Calculated properties

crystal	space group	method	result
Pd-Ag-Zn compound Pd₆Ag₅Zn	#65	r2SCAN meta-GGA	unscreened plasma energy of free electrons 6.13 eV; plasmonic quality −ε1/ε2 at 633 nm 0.26; sunlight absorbed by an opaque piece 36 %; daylight through a 10 nm film 29 %; width of hyperbolic range 0.00 eV; mean interband ε2 from 800 to 2500 nm 14
La-Mg-Ga-Al compound La₂MgGa₃Al₄	#115	r2SCAN meta-GGA	unscreened plasma energy of free electrons 3.91 eV; least unscreened plasma energy over polarisations 3.58 eV; lowest plasmon 13.28 eV; plasmonic quality −ε1/ε2 at 633 nm 0.04; sunlight absorbed by an opaque piece 38 %; daylight through a 10 nm film 18 %
Ca-Mg-Ga compound CaMgGa	#59	r2SCAN meta-GGA	unscreened plasma energy of free electrons 4.21 eV; least unscreened plasma energy over polarisations 1.59 eV; lowest plasmon 11.79 eV; plasmonic quality −ε1/ε2 at 633 nm 0.42; sunlight absorbed by an opaque piece 36 %; daylight through a 10 nm film 25 %
Ca2GaSi3	Fmmm	r2SCAN meta-GGA	unscreened plasma energy of free electrons 4.67 eV; least unscreened plasma energy over polarisations 3.13 eV; lowest plasmon 14.26 eV; plasmonic quality −ε1/ε2 at 633 nm 0.41; sunlight absorbed by an opaque piece 44 %; daylight through a 10 nm film 60 %
francium palladium antimonide FrPd₂Sb	#59	r²SCAN+rVV10	unscreened plasma energy of free electrons 3.73 eV; least unscreened plasma energy over polarisations 0.81 eV; lowest plasmon 14.30 eV; sunlight absorbed by an opaque piece 55 %; width of hyperbolic range 1.59 eV
Mg-Ag-Al compound MgAgAl₂	#63	r2SCAN meta-GGA	unscreened plasma energy of free electrons 6.34 eV; least unscreened plasma energy over polarisations 5.34 eV; lowest plasmon 12.81 eV; plasmonic quality −ε1/ε2 at 633 nm 0.20; sunlight absorbed by an opaque piece 31 %; daylight through a 10 nm film 13 %
Nb-Ru-Pt compound Nb₅RuPt₄	#123	r2SCAN meta-GGA	unscreened plasma energy of free electrons 5.75 eV; least unscreened plasma energy over polarisations 3.98 eV; lowest plasmon 13.19 eV; plasmonic quality −ε1/ε2 at 633 nm 0.19; sunlight absorbed by an opaque piece 34 %; daylight through a 10 nm film 15 %
neodymium rhodium carbide NdRh₃C	#221	r2SCAN meta-GGA	unscreened plasma energy of free electrons 2.64 eV; lowest plasmon 7.38 eV; sunlight absorbed by an opaque piece 49 %; daylight through a 10 nm film 16 %; mean interband ε2 from 800 to 2500 nm 22
Ca2Mg3Rh2	C2/m	r2SCAN meta-GGA	unscreened plasma energy of free electrons 4.46 eV; least unscreened plasma energy over polarisations 3.88 eV; lowest plasmon 6.91 eV; plasmonic quality −ε1/ε2 at 633 nm 0.59; sunlight absorbed by an opaque piece 36 %; daylight through a 10 nm film 37 %
barium gold germanide BaAu₅Ge₂	#71	r2SCAN meta-GGA	unscreened plasma energy of free electrons 4.38 eV; least unscreened plasma energy over polarisations 3.89 eV; lowest plasmon 12.20 eV; sunlight absorbed by an opaque piece 43 %; daylight through a 10 nm film 25 %; width of hyperbolic range 0.00 eV
La₃NiRh₂InSn₂	#38	r2SCAN meta-GGA	unscreened plasma energy of free electrons 2.87 eV; least unscreened plasma energy over polarisations 2.40 eV; lowest plasmon 13.01 eV; sunlight absorbed by an opaque piece 46 %; daylight through a 10 nm film 23 %; width of hyperbolic range 0.00 eV
ordered Zr₀.₂₅Ti₀.₇₅Sb₀.₅As₀.₅	#156	r2SCAN meta-GGA	unscreened plasma energy of free electrons 2.17 eV; least unscreened plasma energy over polarisations 1.83 eV; lowest plasmon 18.13 eV; sunlight absorbed by an opaque piece 48 %; daylight through a 10 nm film 27 %; width of hyperbolic range 0.00 eV
Pt2AgZn3	P4/mmm	r2SCAN meta-GGA	unscreened plasma energy of free electrons 6.98 eV; least unscreened plasma energy over polarisations 6.34 eV; plasmonic quality −ε1/ε2 at 633 nm 0.83; sunlight absorbed by an opaque piece 31 %; daylight through a 10 nm film 37 %; width of hyperbolic range 0.00 eV
Sr-Pd-Pt-Bi compound Sr₂PdPtBi₄	#38	r²SCAN+rVV10	unscreened plasma energy of free electrons 3.85 eV; least unscreened plasma energy over polarisations 2.35 eV; lowest plasmon 10.51 eV; plasmonic quality −ε1/ε2 at 633 nm 0.15; sunlight absorbed by an opaque piece 44 %; daylight through a 10 nm film 38 %
Ca-Pd-In-Ga compound CaPd₂InGa	#129	r2SCAN meta-GGA	unscreened plasma energy of free electrons 5.31 eV; least unscreened plasma energy over polarisations 4.83 eV; lowest plasmon 11.54 eV; plasmonic quality −ε1/ε2 at 633 nm 1.3; sunlight absorbed by an opaque piece 27 %; daylight through a 10 nm film 42 %
Mo-Re-Be compound Mo₃ReBe₈	#156	r2SCAN meta-GGA	unscreened plasma energy of free electrons 4.04 eV; least unscreened plasma energy over polarisations 3.80 eV; lowest plasmon 8.29 eV; sunlight absorbed by an opaque piece 40 %; daylight through a 10 nm film 15 %; width of hyperbolic range 0.00 eV